First-principles data

formula, space group, method, result
NaSb, "Fm3̄m, no. 225", r2SCAN, volume of the conventional unit cell 241.4 Å³; number of formula units Z 4
TiVAl₂, "I4/mmm, no. 139", HISS, volume of the conventional unit cell 119.0 Å³; number of formula units Z 2
PtTaF₆, "Fm3̄m, no. 225", r²SCAN+rVV10, volume of the conventional unit cell 638.0 Å³; number of formula units Z 4
Ca₂PtAuN, "P4/mmm, no. 123", r2SCAN, volume of the conventional unit cell 96.10 Å³; number of formula units Z 1
MgVOs₂C₄, "P4mm, no. 99", PBE, volume of the conventional unit cell (8 atoms) 94.92 Å³
CaY₂Ru, "P4/mmm, no. 123", PET-OMat-S (machine-learned potential), volume of the conventional unit cell 113.3 Å³; number of formula units Z 1
SrCaMnSb₂, "Pna2₁, no. 33", r2SCAN, volume of the conventional unit cell 611.2 Å³; number of formula units Z 4
Pt₂NiAl₃, "P4̄m2, no. 115", r2SCAN, volume of the conventional unit cell 98.68 Å³; number of formula units Z 1
In₈Ga₄Sb₉P₃, "Fmm2, no. 42", PET-OMAD-S (machine-learned potential), volume of the conventional unit cell 2877 Å³; number of atoms in the cell 96
FeNiPt, "Cmcm, no. 63", MACE-MPA-0 (machine-learned potential), volume of the conventional unit cell 157.1 Å³; number of formula units Z 4
MnCo₂Ge, "Fm3̄m, no. 225", r²SCAN+rVV10, volume of the conventional unit cell (Z = 4) 182.1 Å³
terbium(III) selenide, "Pnma, no. 62", r2SCAN, volume of the conventional unit cell 494.6 Å³; number of atoms in the cell 20
MnFeNi₂, "P4/mmm, no. 123", MEAM (force field), volume of the conventional unit cell 46.37 Å³; number of atoms in the cell 4
Fe₃O₂F₅, "Cc, no. 9", r²SCAN+U, volume of the conventional unit cell 449.6 Å³; number of formula units Z 4
L10 titanium aluminide, -, EAM (force field), volume of the conventional unit cell 33.46 Å³; number of formula units Z 1
AgHgPS3, Cc, PET-OMAD-S (machine-learned potential), volume of the conventional unit cell 503.7 Å³; number of formula units Z 4